Task: estimate the r²SCAN+rVV10 result for C12H14O10 in P-1.
Answer: average Bader charge of C 0.65 e, average Bader charge of H 0.32 e and average Bader charge of O -1.23 e